Calculated properties

DFT-r2SCAN run on LuSi (lutetium silicide) (space group Cmcm) finished: conventional cell volume = 159.5 Å³, number of atoms in the cell = 8
OFR2 run on Nb4Mo3Ru intermetallic (space group Pmmm) finished: unit cell volume = 129.5 Å³, number of atoms in the cell = 8
WC run on Br2ClCs3 (space group P-3m1) finished: unit-cell volume (6 atoms) = 269.8 Å³
DFT-r2SCAN run on LaMo5O72UY35 (space group P1) finished: volume of the unit cell (Z = 1) = 1560 Å³
DFT-r2SCAN run on Na4HgSb2 (sodium mercury antimonide) (space group R-3m) finished: conventional cell volume (hexagonal axes, Z = 3) = 708.8 Å³
rVV10 run on ZrSe3 (zirconium selenide) (space group P21/m) finished: volume of the conventional unit cell (8 atoms) = 199.3 Å³
vdW-DF run on RbLiI2 (rubidium lithium iodide) (space group Immm) finished: unit cell volume = 655.8 Å³, number of formula units Z = 4
r2SCAN+rVV10 run on PbPo (space group Fm-3m) finished: unit cell volume (8 atoms) = 289.8 Å³